Calculated properties

copper iridium tantalum oxide CuIrTaO₆ [P4₂nm, no. 102] / DFT (r2SCAN) / energy above hull: 72 meV/atom / cohesive energy: 5.64 eV/atom / density: 9.05 g/cm³ / formation energy with spin-orbit coupling: -1.646 eV/atom / cohesive energy with spin-orbit coupling: 5.52 eV/atom
intermetallic Zr₂MnCo₆Sn₃ [Immm, no. 71] / DFT (r2SCAN) / net magnetic moment: 0.75 μB/atom
Sr2AsCl [R-3m], +1% biaxial strain in the (0001) plane / DFT (LDA) / volume: 29.0 Å³/atom
glassy titanium-tantalum-boron (49 at.% Ti, 20 at.% Ta and 31 at.% B) / DFT (r2SCAN) (remark: a learned potential made the glass) / Kubo-Greenwood resistivity at 300 K: 202 μΩ cm
titanium nickel fluoride Ti₂NiF₉ [P3̄m1, no. 164] / DFT (r2SCAN) / density of states within about 0.4 eV of the Fermi level: 0.296 states/eV per atom / spin polarisation near the Fermi level: 90.83 % / largest spin moment on one atom: 1.775 μB
Tl3Y3NpSe8 [R-3m] / hybrid DFT (HSE06) / calculated band gap: 1.32 eV
Ba₄PtSBr₂ [P2/m, no. 10] / r²SCAN+rVV10 / mean Bader charge (Ba): 1.30 e / mean Bader charge (Pt): -1.95 e / mean Bader charge (S): -1.50 e / mean Bader charge (Br): -0.88 e
intermetallic HfTi₂Sn [P4/mmm, no. 123] / DFT (r2SCAN) / absorption of a small sphere in water (400 to 700 nm): 15 μm²/μm³ / absorption of a small sphere in water (700 to 1350 nm): 5.1 μm²/μm³